## Tl2MnF6 (P-3m1)
r²SCAN+U results
unit cell volume: 140.5 Å³
number of atoms in the cell: 9
volume per atom: 15.61 Å³